DFT results

Calculations on tetragonal BaZnBiAs in I4/mmm with r²SCAN+rVV10 yield a zz component of the Ba electric-field-gradient tensor in its principal axis system of 1.00 ×10²¹ V/m², a η<sub>Q</sub>(Ba) of 0.00, a Ba NQCC (absolute value) of 5.70 MHz, a highest NQR transition frequency for Ba of 2.85 MHz, a zz component of the Zn electric-field-gradient tensor in its principal axis system of 0.70 ×10²¹ V/m² and a η<sub>Q</sub>(Zn) of 0.00.

With r²SCAN+rVV10, we obtain for orthorhombic NiVTe<sub>2</sub> in Pmna a zz component of the Ni electric-field-gradient tensor in its principal axis system of -0.61 ×10²¹ V/m², a η<sub>Q</sub>(Ni) of 0.55, a Ni NQCC (absolute value) of 2.38 MHz, a highest NQR transition frequency for Ni of 1.25 MHz, a zz component of the V electric-field-gradient tensor in its principal axis system of -2.36 ×10²¹ V/m² and a η<sub>Q</sub>(V) of 0.35.

Calculations on monoclinic Na<sub>2</sub>CeMgSe<sub>4</sub> in P2/m with r²SCAN+rVV10 yield a zz component of the Ce electric-field-gradient tensor in its principal axis system of -5.59 ×10²¹ V/m², a η<sub>Q</sub>(Ce) of 0.79, a zz component of the Mg electric-field-gradient tensor in its principal axis system of -0.24 ×10²¹ V/m², a η<sub>Q</sub>(Mg) of 0.72, a Mg NQCC (absolute value) of 1.14 MHz and a highest NQR transition frequency for Mg of 0.317 MHz.

With DFT-r2SCAN, we obtain for MgZrAgIn in Pmmm a zz component of the Mg electric-field-gradient tensor in its principal axis system of 1.59 ×10²¹ V/m², a η<sub>Q</sub>(Mg) of 0.15, a Mg NQCC (absolute value) of 7.65 MHz, a highest NQR transition frequency for Mg of 2.28 MHz, a zz component of the Zr electric-field-gradient tensor in its principal axis system of -3.88 ×10²¹ V/m² and a η<sub>Q</sub>(Zr) of 0.99.

With r²SCAN+rVV10, we obtain for triclinic C<sub>16</sub>H<sub>17</sub>ClN<sub>2</sub>O<sub>4</sub> in P-1 a zz component of the Cl electric-field-gradient tensor in its principal axis system of 34.7 ×10²¹ V/m², a η<sub>Q</sub>(Cl) of 0.09, a Cl NQCC (absolute value) of 68.5 MHz and a highest NQR transition frequency for Cl of 34.3 MHz.

With r²SCAN+rVV10, we obtain for monoclinic CsAgCdCl<sub>4</sub> in P2<sub>1</sub>/m a zz component of the Cd electric-field-gradient tensor in its principal axis system of 7.12 ×10²¹ V/m² and a η<sub>Q</sub>(Cd) of 0.80.

Calculations on orthorhombic LaNi<sub>5</sub>Si<sub>2</sub> in Immm with DFT-r2SCAN yield a zz component of the La electric-field-gradient tensor in its principal axis system of 5.08 ×10²¹ V/m², a η<sub>Q</sub>(La) of 0.20, a La NQCC (absolute value) of 25.3 MHz, a highest NQR transition frequency for La of 5.41 MHz, a zz component of the Si electric-field-gradient tensor in its principal axis system of 1.74 ×10²¹ V/m² and a η<sub>Q</sub>(Si) of 0.55.

With DFT-r2SCAN, we obtain for YBi2O4I in P4/mmm a zz component of the Y electric-field-gradient tensor in its principal axis system of -1.44 ×10²¹ V/m², a η<sub>Q</sub>(Y) of 0.00, a zz component of the Bi electric-field-gradient tensor in its principal axis system of -20.8 ×10²¹ V/m², a η<sub>Q</sub>(Bi) of 0.00, a Bi NQCC (absolute value) of 213 MHz and a highest NQR transition frequency for Bi of 35.4 MHz.